DFT results

Ga₂TaSbO₈ (space group Cmmm, no. 65); DFT-PBEsol (remark: without LO-TO splitting); top optical phonon 816 cm-1
AgMnO₄ (silver permanganate) (space group P2₁/c, no. 14), Va_O defect, Wyckoff position 4e at (0.2, 0.65, 0.09); r2SCAN with HSE06 band edges (remark: further charges may be stable); zero phonon line (electron capture at charge +2) 1.18 eV; relaxation energy (electron capture at charge +2) 0.11 eV; emission peak if radiative (electron capture at charge +2) 1.08 eV; emission width at 300 K (electron capture at charge +2) 0.17 eV
CuAlS₂ (copper aluminum sulfide) (space group Pna2₁, no. 33), (110) facet; DFT-r2SCAN; surface energy 0.61 J/m2
baddeleyite-type hafnia, N_O-Ta_Hf; DFT-r2SCAN; transition level above valence band (+3/0) 0.63 eV; transition level above valence band (0/-1) 4.30 eV; transition level above valence band (-1/-2) 4.62 eV
CuGaP (space group Pmm2, no. 25); r2SCAN+rVV10; density 5.35 g/cm³; energy above competing phases 37 meV/atom; cohesive energy 3.88 eV/atom; states at Fermi level 0.11 per eV per atom
Ba₄GaAs₄ (space group P4₂/nmc, no. 137); r2SCAN+rVV10; mean Bader charge (Ba) 1.32 e; mean Bader charge (Ga) 0.46 e; mean Bader charge (As) -1.43 e
Ba₃V₁.₈Nb₀.₂O₈ (space group R3̄m, no. 166), random mixed crystal; DFT-r2SCAN; volume 16.0 Å³/atom
wurtzite beryllia (space group P6₃mc, no. 186), B_Be-B_Be; DFT-HSE06 (remark: shallow levels aren't counted); highest stable charge 2 e
SrCr₂(SeO₃)₄ (space group P2/m, no. 10); r2SCAN+U; bulk modulus 60 GPa
Ti₂PdIn (space group P4/mmm, no. 123); DFT-r2SCAN; quadrupole coupling size (Pd) 97.4 MHz; highest NQR line (Pd) 29.2 MHz; field gradient Vzz (In) -9.29 ×10²¹ V/m²; field gradient's asymmetry (In) 0.00; quadrupole coupling size (In) 173 MHz; highest NQR line (In) 28.9 MHz
Cs₂CuPdCl₆ (space group I4/mmm, no. 139); r2SCAN+rVV10; net moment 0.06 μB/atom
Ta₆NbW₃ (space group P2₁/m, no. 11); DFT-r2SCAN; states at Fermi level with spin-orbit coupling 0.97 per eV per atom; cohesive energy with spin-orbit coupling 7.48 eV/atom
RhPdAs (space group P4/nmm); DFT-PBEsol; phonon-limited resistivity at 300 K 25.4 μΩ cm
LiEuF4 (space group I41/a); DFT-r2SCAN; calculated band gap 1.07 eV
Tl₃AsSe₃ (thallium arsenic selenide) (space group R3m, no. 160); r2SCAN+rVV10; field gradient Vzz (Tl) -9.42 ×10²¹ V/m²; field gradient's asymmetry (Tl) 0.54; field gradient Vzz (As) -15.4 ×10²¹ V/m²; field gradient's asymmetry (As) 0.00; quadrupole coupling size (As) 115 MHz; highest NQR line (As) 57.7 MHz
ZrMo (space group P4/nmm, no. 129); DFT-r2SCAN; mean interband ε2 from 800 to 2500 nm 49
Ta4Ru5Ga (space group P4/mmm); DFT-r2SCAN; calculated band gap 0.00 eV
V6IrAl (space group Amm2); DFT-r2SCAN; unscreened plasma energy of free electrons 2.62 eV; least unscreened plasma energy over polarisations 2.13 eV; lowest plasmon 20.61 eV; plasmonic quality −ε1/ε2 at 633 nm 0.14; sunlight absorbed by an opaque piece 36 %; daylight through a 10 nm film 17 %
SrCuSn (space group P6₃/mmc, no. 194); DFT-r2SCAN; energy of formation -0.45 eV/atom
CaFeB (space group P4/nmm); r2SCAN + spin-orbit coupling; spin magnetisation 0.22 T
MgGa2SnN4 (space group I-42m); DFT-HSE06; electronic permittivity 5.35; refractive index 2.31; birefringence 0.037; reflectance below the gap 0.157; electronic polarisability 14.2 Å³ per formula unit
LaMg₂ (space group P6₃/mmc, no. 194); DFT-r2SCAN; elastic constant (C11) 58.8 GPa; elastic constant (C12) 30.4 GPa; elastic constant (C13) 21.4 GPa; elastic constant (C33) 64.0 GPa; elastic constant (C44) 18.6 GPa
NbCu3Zn2 (space group P4/mmm); DFT-r2SCAN; states at the Fermi level per eV per atom of its element (Nb 4d) 1.07; states at the Fermi level per eV per atom of its element (Cu 3d) 0.11; states at the Fermi level per eV per atom of its element (Zn 3d) 0.008
HfPtNiCu (space group Pmmm); DFT-PBEsol (remark: without LO-TO splitting); top optical phonon 221 cm-1
Hf₂GaAl₃ (space group R3̄m, no. 166), neutral Hf_Ga defect, 24-atom supercell, elemental reference states; rev-vdW-DF2 (remark: doubtful: it includes the strain energy of another functional's geometry); defect formation energy 1.79 eV
scheelite-structured LiYF₄(112) covered by Al(001); r2SCAN+rVV10; spacing 2.27 Å
Li₂DySbS₄ (space group P2/m, no. 10); DFT-r2SCAN; hole mass (at 13° from c) 0.18 m_e; hole mass (at 13° from the normal to the bc plane) 0.69 m_e; hole mass (along b) 1.0 m_e
perrierite-type Sr₄Ti₅Si₄O₂₂ (space group C2/m, no. 12); DFT-r2SCAN; electron density of states mass 1.8 m_e; effective density of conduction states at 300 K 6.2e+19 per cm³; distance to the next conduction band 0.49 eV; hole mass 6.8 m_e; hole density of states mass 7.4 m_e; effective density of valence states at 300 K 5.1e+20 per cm³
Ni2PbGa2 (space group P63/mmc); DFT-HSE06; bulk modulus 105 GPa
YFeAl₁₁ (space group C2/m, no. 12); DFT-r2SCAN; log moment slope with log volume 3.56; hydrostatic bulk modulus 89.2 GPa
Sr₂ZnPAs (space group Cmc2₁, no. 36); SevenNet-0 (machine-learned potential); bulk modulus 44 GPa
CuZn2GaTe4 (space group I-42m); a fit to the RPA's screening (on r2SCAN's bands); inverse range of the screening 1.17 Å⁻¹